{"compound": "KNaSmNbO5", "space_group": "P4/nmm", "method": "HSE06", "ε∞": 3.20, "index of refraction (n)": 1.79, "n_max − n_min": 0.047, "reflectance R (hν < Eg)": 0.080, "electronic polarisability [Å³ per formula unit]": 13.4}
{"compound": "BiFe(BO3)2", "space_group": "R-3", "method": "r2SCAN+U and HSE06", "ε∞": 4.44, "ionic contribution to the dielectric constant": 16.5, "index of refraction (n)": 2.11, "n_max − n_min": 0.085, "reflectance R (hν < Eg)": 0.127, "electronic polarisability [Å³ per formula unit]": 13.8}